Simulation summary

Calculations on LaIrO3 in Pnma, orthorhombic with HSE06 yield a magnetic moment of 0.00 μB/formula unit.

With OFR2, we obtain for Heusler Co2MnGe a total spin moment per formula unit of 5.0 μB.

With r2SCAN, we obtain for defect stannite ZnGa2Se4 a total magnetic moment per formula unit of 0.00 μB.

With PBE, we obtain for Eu5Au11In4 in I4/m, tetragonal a magnetic moment per formula unit of 0.00 μB.

Calculations on Pt2In3Al2 in Immm, orthorhombic with r2SCAN yield a net moment per formula unit of 0.00 μB.

Calculations on RaSrNb4N8 in P-31m, trigonal with r2SCAN yield a magnetic moment per formula unit of 0.00 μB.

With r2SCAN, we obtain for Y2ThC3 in P-3m1, trigonal (remark: the magnetic order is undecided) a total magnetic moment of 1.82 μB/formula unit.

Calculations on Cs3V2Br9 in P63/mmc with r²SCAN+U+rVV10 (remark: the magnetic order is undecided) yield a total spin moment of 4.00 μB per formula unit.